Calculated properties

crystal & symmetry & theory & remark & result \\
\hline
C$_{5}$Hf$_{8}$ & R$\bar{3}$m, No. 166 & DFT (PBEsol) & - & conventional cell volume (hexagonal axes, Z = 3) 585.2 Å³ \\
AgCa$_{2}$In$_{3}$ & Pmm2, No. 25 & r2SCAN meta-GGA & - & unit-cell volume 154.9 Å³; number of atoms in the cell 6 \\
AgIn & Cmcm, No. 63 & HISS+SOC & - & cell volume V (Z = 4) 167.2 Å³ \\
Al$_{3}$As$_{3}$In$_{4}$Sb$_{4}$ & R3m, No. 160 & r2SCAN meta-GGA & - & unit cell volume (hexagonal axes, Z = 3) 1248 Å³; volume per atom 29.71 Å³ \\
half-Heusler NiSnTi & - & PW91 & - & cell volume V (12 atoms) 209.5 Å³; volume per atom 17.46 Å³ \\
CuBeS2 & P3m1 & r2SCAN+rVV10 & - & unit cell volume 187.9 Å³; number of atoms in the cell 12; volume per atom 15.66 Å³ \\
Bi$_{4}$SeTe$_{5}$ & C2/m, No. 12 & r2SCAN+D4 & - & unit cell volume 687.6 Å³; number of formula units Z 2 \\
Al$_{3}$C$_{4}$LaSi & C2/m, No. 12 & revTPSS & - & volume of the unit cell 444.6 Å³; number of atoms in the cell 36 \\
orthorhombic Cs2ThBr3Cl2I & Fmm2, no. 42 & r2SCAN meta-GGA & - & volume of the unit cell 1469 Å³; number of formula units Z 4 \\
PSe$_{3}$Sn$_{4}$ & I4/mmm, No. 139 & r2SCAN+rVV10 & - & unit cell volume 404.2 Å³; number of formula units Z 2; volume per atom 25.26 Å³ \\
AlGaPt & R$\bar{3}$m, No. 166 & r2SCAN meta-GGA & - & unit cell volume (hexagonal axes) 310.3 Å³; number of formula units Z 6 \\
InSbSSe2 & P3m1 & rVV10 & - & unit cell volume (5 atoms) 132.5 Å³ \\
Mo$_{5}$Nb$_{6}$Ta & Cmmm, No. 65 & r2SCAN meta-GGA & - & volume of the unit cell (24 atoms) 405.1 Å³ \\
AgAs$_{3}$Cu$_{4}$Sr$_{2}$ & P$\bar{4}$m2, No. 115 & r2SCAN meta-GGA & - & unit-cell volume (Z = 1) 187.4 Å³; volume per atom 18.74 Å³ \\
layered LiO$_{2}$V & - & rVV10 & - & cell volume V (hexagonal axes) 106.9 Å³; number of atoms in the cell 12; volume per atom 8.910 Å³ \\
CoLi$_{2}$MgN$_{2}$ & R3m, No. 160 & AM05 & not the ground state & cell volume V (hexagonal axes) 168.1 Å³; number of atoms in the cell 18; volume per atom 9.337 Å³ \\
TiCrNi6 & P-6m2 & r2SCAN meta-GGA & - & unit cell volume 89.44 Å³; number of atoms in the cell 8 \\
CaGeSr & Pnma, No. 62 & r2SCAN+rVV10 & - & volume of the unit cell (Z = 4) 361.0 Å³ \\
Al$_{4}$As$_{3}$In$_{2}$Sb$_{3}$ & P3m1, No. 156 & HSE06 hybrid DFT & - & unit cell volume 332.7 Å³; number of atoms in the cell 12; volume per atom 27.73 Å³ \\
Nb$_{3}$SbSnTi$_{3}$ & R3, No. 146 & DFT (PBE) & - & cell volume (hexagonal axes) 443.9 Å³; number of formula units Z 3 \\
Bi$_{2}$O$_{5}$Sn & Cmc2$_{1}$, No. 36 & r2SCAN meta-GGA & - & unit cell volume (Z = 4) 509.1 Å³; volume per atom 15.91 Å³ \\
Ta2VRu5 & Pbam & PET-OMat-S (machine-learned potential) & - & cell volume V (16 atoms) 237.8 Å³ \\
BCaRh$_{4}$ & P6/mmm, No. 191 & r2SCAN meta-GGA & - & conventional cell volume 181.4 Å³; number of atoms in the cell 12 \\
fluorite-type Al$_{2}$Pt & - & RPBE & - & volume of the unit cell (12 atoms) 214.6 Å³; volume per atom 17.88 Å³ \\
AsI$_{3}$ & R$\bar{3}$, No. 148 & optB86b-vdW & it relaxed far from the starting structure & cell volume V (hexagonal axes) 882.2 Å³; number of formula units Z 6; volume per atom 36.76 Å³ \\
CaZn$_{8}$ & I4/mmm, No. 139 & r2SCAN meta-GGA & - & cell volume V 292.5 Å³; number of formula units Z 2 \\
WNbO4 & Imm2 & DFT (PBEsol) & - & volume of the conventional unit cell 198.2 Å³; number of atoms in the cell 12; volume per atom 16.51 Å³ \\
Be$_{6}$GeO$_{8}$ & P$\bar{4}$2m, No. 111 & r2SCAN meta-GGA & - & unit-cell volume (Z = 1) 117.0 Å³ \\
As$_{16}$Cd$_{6}$CuMo & I222, No. 23 & r2SCAN+rVV10 & - & unit cell volume 1134 Å³; number of atoms in the cell 48 \\
Cu$_{2}$RhTi$_{3}$ & P4/mmm, No. 123 & MACE-MPA-0 (machine-learned potential) & - & cell volume V (Z = 1) 88.23 Å³ \\
CuRe$_{3}$Ti$_{4}$ & Im$\bar{3}$m, No. 229 & r2SCAN meta-GGA & - & volume of the conventional unit cell (Z = 2) 236.3 Å³ \\
AsTa & I4$_{1}$md, No. 109 & r2SCAN meta-GGA & - & conventional cell volume (Z = 4) 138.7 Å³ \\